DFT results

Within r2SCAN+rVV10, Ba₂HfWO₇ [Ama2, No. 40] is found to have a net magnetic moment μ of 0.00 μB per atom.
CuSe₃Cl [C2/m, No. 12] was studied in r2SCAN+rVV10, where its formation energy equals -0.21 eV/atom.